1. monoclinic LaTe₂ (#12): PBEsol (remark: doubtful) mean electronic relative permittivity 14.60, long-wavelength refractive index (mean over directions) 3.820
2. LaBiO2Te (I4mm): r2SCAN (remark: doubtful: two programs disagree under PBEsol) mean electronic relative permittivity 9.178, long-wavelength refractive index (mean over directions) 3.030
3. rhombohedral Ga₂Al₂BP₅ (#160): r2SCAN (remark: doubtful) mean electronic relative permittivity 8.694, long-wavelength refractive index (mean over directions) 2.949
4. SiN (Pnnm): r2SCAN+D3(BJ) mean electronic relative permittivity 4.829, long-wavelength refractive index (mean over directions) 2.197; vs measured: SiN (phase not stated): refractive index = 2.2 (at 1550 nm, LPCVD film, nominal composition)